DFT results

ZrNi2Zn3 (P6/mmm, #191) by LDA -> volume 13 A^3/atom
NaFeNbSe3 (P21/m) by r2SCAN -> volume 21 A^3/atom
C15 RbBi2 by r2SCANh -> volume 37 A^3/atom
LaYAl2O6 (P4/mmm), 1 + 1 superlattice by PBEsol -> volume 10 A^3/atom
CdMoS2 (P-6m2, #187) by r2SCAN -> volume 20 A^3/atom
La2SnSe (P4/mmm, #123) by MACE-MPA-0 (machine-learned potential) -> volume 32 A^3/atom
TiCuAl2 (P4/mmm, #123) by r2SCAN -> volume 14 A^3/atom
Mo2InC (P6_3/mmc, #194) by PET-OMat-S (machine-learned potential) -> volume 15 A^3/atom